First-principles data

r2SCAN+rVV10 gives a-ZrHfLaOxNy (Zr:Hf:La = 69:25:6, O:N = 79:21) (remark: a learned potential made the glass) a material density of 6.561 g/cm^3, an elastic modulus (E) of 138.049 GPa, a mean number of nearest neighbours around a cation of 6.208, an avg. bond length of 2.161 Å and an energy of formation of -3.227 eV per atom. r2SCAN+rVV10 gives a-Al₀.₆₆Mg₀.₃₄O₁.₃₃ (remark: a learned potential made the glass) a material density of 2.989 g/cm^3, an elastic modulus (E) of 133.392 GPa, a mean number of nearest neighbours around a cation of 4.518, an avg. bond length of 1.875 Å and an energy of formation of -3.130 eV per atom. In experiments on HgIn2Te4 (defect chalcopyrite, I-4), the density is 6.3 g/cm³ (structure assignment marked uncertain). r2SCAN+rVV10 gives HgIn₂Te₄ (mercury indium telluride) [P4̄2m] a D_calc of 6.33 g/cm^3, a ΔE vs. competing phases of -12 meV/atom and an E_coh of 2.67 eV per atom. DFT-r2SCAN predicts that MoRu₃Ge₂ (molybdenum ruthenium germanide) [P4/mmm] has a D_calc of 10.86 g/cm^3, an average distance from each atom to its closest neighbor of 2.585 Å, an a-axis length of 2.941 Å, a c lattice constant of 9.628 Å and an average distance from the Ge site to its 8 nearest neighbors of 2.567 Å.